DFT results

## LiRaYS₃ (No. 63)
DFT (r2SCAN) results
vibrational free energy F_vib at T = 50 K: 37 meV/atom
vibrational free energy F_vib at T = 100 K: 34 meV/atom
vibrational free energy F_vib at T = 200 K: 16 meV/atom
vibrational free energy F_vib at T = 298 K: -11 meV/atom
vibrational free energy F_vib at T = 600 K: -137 meV/atom
vibrational free energy F_vib at T = 1000 K: -363 meV/atom

## Sr₂Pt₃O₈ (No. 166)
DFT (r2SCAN) results
vibrational free energy F_vib at T = 50 K: 67 meV/atom
vibrational free energy F_vib at T = 100 K: 66 meV/atom
vibrational free energy F_vib at T = 200 K: 56 meV/atom
vibrational free energy F_vib at T = 298 K: 40 meV/atom
vibrational free energy F_vib at T = 600 K: -46 meV/atom
vibrational free energy F_vib at T = 1000 K: -215 meV/atom

## CoP₃ skutterudite
DFT (r2SCAN) results
vibrational free energy F_vib at T = 50 K: 62 meV/atom
vibrational free energy F_vib at T = 100 K: 62 meV/atom
vibrational free energy F_vib at T = 200 K: 56 meV/atom
vibrational free energy F_vib at T = 298 K: 42 meV/atom
vibrational free energy F_vib at T = 600 K: -37 meV/atom
vibrational free energy F_vib at T = 1000 K: -199 meV/atom

## Ti₃TaC₄ (No. 221)
DFT (r2SCAN) results
vibrational free energy F_vib at T = 50 K: 80 meV/atom
vibrational free energy F_vib at T = 100 K: 79 meV/atom
vibrational free energy F_vib at T = 200 K: 73 meV/atom
vibrational free energy F_vib at T = 298 K: 62 meV/atom
vibrational free energy F_vib at T = 600 K: -7 meV/atom
vibrational free energy F_vib at T = 1000 K: -153 meV/atom

## ZnSnSbP (No. 24)
r2SCAN+rVV10 results
vibrational free energy F_vib at T = 50 K: 31 meV/atom
vibrational free energy F_vib at T = 100 K: 26 meV/atom
vibrational free energy F_vib at T = 200 K: 4 meV/atom
vibrational free energy F_vib at T = 298 K: -27 meV/atom
vibrational free energy F_vib at T = 600 K: -168 meV/atom
vibrational free energy F_vib at T = 1000 K: -413 meV/atom

## La3ZrSb5 (P63/mcm)
r2SCAN+rVV10 results
vibrational free energy F_vib at T = 50 K: 20 meV/atom
vibrational free energy F_vib at T = 100 K: 13 meV/atom
vibrational free energy F_vib at T = 200 K: -13 meV/atom
vibrational free energy F_vib at T = 298 K: -52 meV/atom
vibrational free energy F_vib at T = 600 K: -215 meV/atom
vibrational free energy F_vib at T = 1000 K: -491 meV/atom

## Tl2Au2P2Se6 (C2/m)
r2SCAN+rVV10 results
vibrational free energy F_vib at T = 50 K: 25 meV/atom
vibrational free energy F_vib at T = 100 K: 16 meV/atom
vibrational free energy F_vib at T = 200 K: -16 meV/atom
vibrational free energy F_vib at T = 298 K: -57 meV/atom
vibrational free energy F_vib at T = 600 K: -229 meV/atom
vibrational free energy F_vib at T = 1000 K: -515 meV/atom

## Ba₃(AsO₄)₂ (No. 166)
DFT (r2SCAN) results
vibrational free energy F_vib at T = 50 K: 61 meV/atom
vibrational free energy F_vib at T = 100 K: 57 meV/atom
vibrational free energy F_vib at T = 200 K: 43 meV/atom
vibrational free energy F_vib at T = 298 K: 20 meV/atom
vibrational free energy F_vib at T = 600 K: -86 meV/atom
vibrational free energy F_vib at T = 1000 K: -282 meV/atom

## Ti₂Si (No. 189)
DFT (r2SCAN) results
vibrational free energy F_vib at T = 50 K: 49 meV/atom
vibrational free energy F_vib at T = 100 K: 48 meV/atom
vibrational free energy F_vib at T = 200 K: 38 meV/atom
vibrational free energy F_vib at T = 298 K: 20 meV/atom
vibrational free energy F_vib at T = 600 K: -77 meV/atom
vibrational free energy F_vib at T = 1000 K: -264 meV/atom

## MnV₂O₆ (No. 15)
r2SCAN+U results
vibrational free energy F_vib at T = 50 K: 72 meV/atom
vibrational free energy F_vib at T = 100 K: 70 meV/atom
vibrational free energy F_vib at T = 200 K: 60 meV/atom
vibrational free energy F_vib at T = 298 K: 43 meV/atom
vibrational free energy F_vib at T = 600 K: -46 meV/atom
vibrational free energy F_vib at T = 1000 K: -217 meV/atom

## Ba₂SrIn₂O₆ (No. 139)
DFT (r2SCAN) results
vibrational free energy F_vib at T = 50 K: 45 meV/atom
vibrational free energy F_vib at T = 100 K: 42 meV/atom
vibrational free energy F_vib at T = 200 K: 26 meV/atom
vibrational free energy F_vib at T = 298 K: 1 meV/atom
vibrational free energy F_vib at T = 600 K: -116 meV/atom
vibrational free energy F_vib at T = 1000 K: -328 meV/atom

## Ca2MnTiO6 (P21/c)
r2SCAN+U results
vibrational free energy F_vib at T = 50 K: 67 meV/atom
vibrational free energy F_vib at T = 100 K: 67 meV/atom
vibrational free energy F_vib at T = 200 K: 59 meV/atom
vibrational free energy F_vib at T = 298 K: 45 meV/atom
vibrational free energy F_vib at T = 600 K: -35 meV/atom
vibrational free energy F_vib at T = 1000 K: -196 meV/atom